Calculations on MgNb2O6 (C2/m, no. 12) with MACE-MPA-0 (machine-learned potential) (remark: doubtful: the cells may differ in a second way, such as a distortion that only some of them made, so their differences needn't come from the stated change) yield a conventional cell volume (Z = 2) of 233.9 Å³.